formula	symmetry	system	method	remark	result
tetragonal Ti3Mo2Pt	P4/mmm	P = 2 GPa	HISS	-	lowest Γ-point phonon frequency excluding acoustic modes (imaginary reported as negative) 44.71 cm-1
orthorhombic NbMoS4	Amm2	-	HSE06+D3(BJ)	-	lowest Γ-point phonon frequency excluding acoustic modes (imaginary reported as negative) 163.3 cm-1
trigonal Cs2LiMnH6	P-3m1	-	DFT (PBEsol)	-	lowest Γ-point phonon frequency excluding acoustic modes (imaginary reported as negative) 46.36 cm-1
tetragonal AgCu2AsTe4	I-42m	(001) plane strained biaxially by +1.6%	DFT (PBEsol)	-	lowest Γ-point phonon frequency excluding acoustic modes (imaginary reported as negative) 35.49 cm-1
TaOs2In	Fm-3m	-	MACE-MPA-0 (machine-learned potential)	-	lowest Γ-point phonon frequency excluding acoustic modes (imaginary reported as negative) 127.8 cm-1
tetragonal SrMnCuP2	I-4m2	-	DFT (PBEsol)	not the ground state	lowest Γ-point phonon frequency excluding acoustic modes (imaginary reported as negative) 114.5 cm-1
rhombohedral SrGeF	R-3m	-	DFT (r2SCAN)	-	lowest Γ-point phonon frequency excluding acoustic modes (imaginary reported as negative) 90.67 cm-1
rhombohedral RbLi2AsBr6	R-3	-	DFT (r2SCAN)	-	lowest Γ-point phonon frequency excluding acoustic modes (imaginary reported as negative) 41.97 cm-1; orientationally averaged electronic relative permittivity εr,∞ 3.307; static refractive index n(0) averaged over directions 1.818; Δn (ne − no) -0.243
tetragonal Na2Bi2O2SSe	P4mm	under uniaxial strain of -1.5% in the [001] direction	r2SCAN+D4	-	lowest Γ-point phonon frequency excluding acoustic modes (imaginary reported as negative) -36.31 cm-1; orientationally averaged electronic relative permittivity εr,∞ 7.269; static refractive index n(0) averaged over directions 2.696
triclinic CdB2ZrS3O3	P1	-	DFT (r2SCAN)	-	lowest Γ-point phonon frequency excluding acoustic modes (imaginary reported as negative) 66.07 cm-1; orientationally averaged electronic relative permittivity εr,∞ 4.702; static refractive index n(0) averaged over directions 2.168
CdAlSbSe	R3m	-	optB88-vdW	-	lowest Γ-point phonon frequency excluding acoustic modes (imaginary reported as negative) 42.42 cm-1
rhombohedral Zr3V3N4	R32	-	DFT (PBEsol)	-	lowest Γ-point phonon frequency excluding acoustic modes (imaginary reported as negative) 160.0 cm-1; ρph(300 K) in the ab plane 90.14 μΩ·cm; ρc (phonon-limited, 300 K) 119.0 μΩ·cm; EPC constant λ 0.796; electron mean free path at 300 K 1.847 nm